First-principles data

r²SCAN gives Au<sub>3</sub>Ca<sub>2</sub>Si (Cm) a bulk modulus of 77 GPa. r²SCAN predicts that IrNiB (Fdd2) has a shear modulus of 74.5 GPa, a Young's modulus of 202 GPa, a Poisson ratio of 0.36, a density of 13 g/cm³, a hydrostatic bulk modulus of 231 GPa and a universal anisotropy index of 1.0. r2SCAN+rVV10 predicts that VCuK<sub>2</sub>S<sub>4</sub> (Fddd) has a quadrupole coupling size (Cu) of 8.65 MHz, a highest NQR line (Cu) of 4.49 MHz, a field gradient Vzz (V) of 1.28 ×10²¹ V/m², a field gradient's asymmetry (V) of 0.69, a quadrupole coupling size (V) of 1.61 MHz and a highest NQR line (V) of 0.328 MHz. r²SCAN gives the ZrO<sub>2</sub>/crystalline TiN interface, with 4.5 interfacial O atoms per nm² (remark: a learned potential made the glass) a work function of the parted electrode of 6.409 eV. r²SCAN gives SnAl<sub>2</sub>Ti<sub>5</sub> (I4/mmm) a width of hyperbolic range of 0.00 eV and a mean interband ε2 from 800 to 2500 nm of 44. HSE predicts that O vacancy in Pb6B10O21 (P-1) (site 2i at 0.35 0.42 0.2) (remark: further charges may be stable) has a transition level above valence band (+2/0) of 3.09 eV and a transition level below conduction band (+2/0) of 1.27 eV. PET-OMAD-S (machine-learned potential) predicts that HfZnIn2 (P4/mmm) has an elastic constant C44 of 54.13 GPa, a Poisson's ratio (Hill average) of 0.282, a longitudinal speed of sound in a polycrystal of 3.864 km/s, a transverse speed of sound in a polycrystal of 2.130 km/s and an elastic Debye temperature of 263.3 K. r²SCAN predicts that Pa<sub>2</sub>H<sub>2</sub>Te<sub>3</sub> (Immm) has a nearest neighbours (Pa–H) of 2.19 Å, a nearest neighbours (H–Te) of 2.94 Å and a nearest neighbours (Pa–Te) of 3.14 Å.